[GGA-PBE] spinel In2HgS4: volume of the conventional unit cell (56 atoms) = 1350 Å³
[PBE+D3(BJ)] InB5N6 in No. 38: volume of the unit cell = 249.5 Å³, number of atoms in the cell = 24
[optB86b-vdW] La3O3(OH)Se in R-3m: unit cell volume (hexagonal axes, 54 atoms) = 941.8 Å³
[PET-OMAD-S (machine-learned potential)] Ca4IrCu in C2/c: unit cell volume (24 atoms) = 645.5 Å³, volume per atom = 26.90 Å³
[GGA-PBE] Zr2CSi in No. 59: unit cell volume (8 atoms) = 130.1 Å³, volume per atom = 16.27 Å³
[PET-MAD-S 1.6 (machine-learned potential)] Au3AgCa2Ge2S4Se4 in No. 3: conventional cell volume (Z = 1) = 401.3 Å³
[PET-OMat-S (machine-learned potential)] Pb3SiSe in No. 156: unit cell volume = 155.0 Å³, number of formula units Z = 1, volume per atom = 31.00 Å³
[r²SCAN+rVV10] C14H12N2O4 in No. 2: unit cell volume (32 atoms) = 290.9 Å³
[revPBE+D3] beta-BiKSe2: volume of the unit cell (hexagonal axes) = 354.7 Å³, number of formula units Z = 3
[GGA-PBE] Be3MgO4 in No. 156: unit cell volume (Z = 1) = 66.17 Å³
[MACE-MPA-0 (machine-learned potential)] IrFeYSi2 in No. 119: cell volume = 159.1 Å³, number of formula units Z = 2, volume per atom = 15.91 Å³
[LDA] orthorhombic NiGe: unit cell volume = 101.3 Å³, number of formula units Z = 4, volume per atom = 12.66 Å³
[r²SCAN+rVV10] Rh2AgCu3 in P4/mmm: conventional cell volume = 78.85 Å³, number of formula units Z = 1, volume per atom = 13.14 Å³
[HSE06] cubic pyrochlore Ta2Ca2O7: conventional cell volume = 1138 Å³, number of atoms in the cell = 88
[r²SCAN] TiCrN2 in No. 166: volume of the conventional unit cell (hexagonal axes, Z = 3) = 110.0 Å³
[r²SCAN+D4] TaSeS2 in P21/m: cell volume = 154.4 Å³, number of atoms in the cell = 8, volume per atom = 19.30 Å³